When GeO₇SiSnZr [P1, no. 1] is calculated with MACE-MPA-0 (machine-learned potential), the volume of the conventional unit cell (11 atoms) is 151.6 Å³.

We ran HSE06 on In10Ge2O19 [Cmc21] and found that its volume of the conventional unit cell (Z = 4) is 1921 Å³ and its volume per atom is 15.49 Å³.

When BiFeO₃ [Cc, no. 9] is calculated with r²SCAN, the unit cell volume is 586.0 Å³ and the number of atoms in the cell is 40.

When Al₂CoCu [Cmme, no. 67] is calculated with PET-OMat-S (machine-learned potential), the unit-cell volume (Z = 4) is 200.3 Å³.

When AsBa₂GaPd₆ [R-3m, no. 166] is calculated with GGA-PBEsol, the unit cell volume (hexagonal axes, 30 atoms) is 639.6 Å³ and the volume per atom is 21.32 Å³.

We ran GGA-PBEsol on O₆PbSrZr₂ [Amm2, no. 38] and found that its cell volume V is 285.7 Å³ and its number of atoms in the cell is 20.

When alpha-Hg₃K₂S₈Sn₂ is calculated with HSE06+D3, the volume of the conventional unit cell is 1569 Å³ and the number of formula units Z is 4.

When ordered AgGaS₀.₅Se₁.₅ [P3m1, no. 156] is calculated with PBE+D3(BJ), the volume of the conventional unit cell (8 atoms) is 186.2 Å³.

When Mo₃Ta₄ [P6/mmm, no. 191] is calculated with r2SCAN+SOC, the cell volume V is 121.9 Å³ and the number of atoms in the cell is 7.

We ran r2SCAN+rVV10 on Cs2PdSn6 [P-62m] and found that its unit cell volume is 325.1 Å³ and its number of atoms in the cell is 9.

We ran HSE06 on Sc4AgNi2Zn [R-3m] and found that its unit cell volume (hexagonal axes) is 423.1 Å³ and its number of formula units Z is 3.

When cubic Laves phase Os₂Pr is calculated with GGA-PBE, the unit cell volume is 462.5 Å³ and the number of formula units Z is 8.

We ran r²SCAN on Sc3HfTa2N6 [Cmcm] and found that its cell volume is 525.6 Å³ and its number of formula units Z is 4.

We ran r2SCAN+U on Ca₃CrFe₁₂O₄₈Ti₁₆ [P1, no. 1] and found that its unit cell volume is 837.6 Å³ and its number of formula units Z is 1.

We ran r2SCAN+D3(BJ)-ATM on CuLi₃ [Fm-3m, no. 225] and found that its cell volume V (Z = 4) is 233.4 Å³.

We ran HISS+SOC on Co₂Si₂Ta [I4/mmm, no. 139] and found that its unit-cell volume (Z = 2) is 121.1 Å³.

When Ni6SnSe2 [I4mm] is calculated with SevenNet-0 (machine-learned potential), the unit-cell volume (Z = 2) is 255.2 Å³ and the volume per atom is 14.18 Å³.

We ran GGA-PBE on N₂SiZn [R3m, no. 160] and found that its unit cell volume (hexagonal axes) is 129.4 Å³ and its number of atoms in the cell is 12.

When Pt₈Re₂Rh [C2/m, no. 12] is calculated with BEEF-vdW, the unit cell volume is 341.9 Å³ and the number of atoms in the cell is 22.

When AlCoIrMn [P4/nmm, no. 129] is calculated with SevenNet-0 (machine-learned potential), the volume of the unit cell is 104.9 Å³, the number of formula units Z is 2 and the volume per atom is 13.11 Å³.

We ran LDA on L12 GeNi₃ and found that its unit cell volume (Z = 1) is 42.37 Å³.

We ran vdW-DF-cx on AlIn₄NSb₄ [R3m, no. 160] and found that its unit cell volume (hexagonal axes, 30 atoms) is 915.6 Å³.

When HfRh₂Sc [Fm-3m, no. 225] is calculated with r²SCAN, the conventional cell volume is 270.5 Å³ and the number of atoms in the cell is 16.

We ran vdW-DF3-opt1 on AgAuCs₂Te₂ [P-6m2, no. 187] and found that its volume of the unit cell is 215.5 Å³, its number of atoms in the cell is 6 and its volume per atom is 35.92 Å³.

We ran PBE+U on Cr₃O₆Rb₂ [P-31m, no. 162] and found that its volume of the conventional unit cell (11 atoms) is 155.4 Å³.

We ran PET-MAD-S 1.6 (machine-learned potential) on ordered Cd₀.₂₅Zn₀.₇₅S₀.₆₂₅Te₀.₃₇₅ [P3m1, no. 156] and found that its cell volume V (16 atoms) is 387.4 Å³.

We ran r²SCAN on Si3C2Ge [P3m1] and found that its volume of the unit cell is 156.7 Å³ and its number of formula units Z is 2.

When N-phase NaNbO₃ is calculated with LDA, the unit cell volume (hexagonal axes) is 345.4 Å³ and the number of atoms in the cell is 30.

We ran r²SCAN on CCr₂Ir [P6₃/mmc, no. 194] and found that its cell volume V (Z = 2) is 88.40 Å³.

We ran HSE06 on Au₂CoIn₂ [P3m1, no. 156] (remark: doubtful) and found that its cell volume is 99.68 Å³ and its number of atoms in the cell is 5.

When CsEuO₈Te₃ [P-1, no. 2] is calculated with r²SCAN, the unit cell volume is 471.4 Å³, the number of formula units Z is 2 and the volume per atom is 18.13 Å³.

When Cd4HgS5 [R3m] is calculated with GGA-PBE, the cell volume (hexagonal axes) is 788.3 Å³, the number of formula units Z is 3 and the volume per atom is 26.28 Å³.